Simulation summary

Compound; Space group; Method; Electrons per atom (filled shells, Tl 6s); Band centre from the valence band top (filled shells, Tl 6s) [eV]; Electrons per atom (filled shells, Tl 6p); Electrons per atom (filled shells, Ag 4d); Band centre from the valence band top (filled shells, Ag 4d) [eV]; Electrons per atom (filled shells, Cl 3p)
LiTlAgCl5; C2/c; r²SCAN+rVV10; 1.0; -6.63; 1.3; 9.9; -1.58; 5.5